Crystal; Symmetry; Theory; Remark; Magnetic moment per formula unit [μB]
NbCrS5; P2_1/m; HSE06; -; 2.89
Cs4NaCe3Te8; R-3m; r²SCAN+rVV10; -; 0.00
BaAg2VSe2S2; C2; HSE06; another spin order may be lower; 1.00
CoPt5; Cmmm; HSE03; -; 4.01
Y3Ru6Sn5; Immm; r2SCAN; -; 0.00
ZnBeSe2; P-4m2; r²SCAN+rVV10; -; 0.00
strontium digermanide; Pnma; r²SCAN+rVV10; -; 0.00
B7Se2; C2; r²SCAN+rVV10; -; 0.00
La2InFeO6; R-3; WC+U; not the ground state; 5.0
Cd4ZnSe5; R3m; HSE06+D3; -; 0.00
CsCeTa2O7; P4/mmm; r²SCAN+U; -; 0.00
LaNiBe4; P-6m2; r²SCAN+rVV10; -; 0.00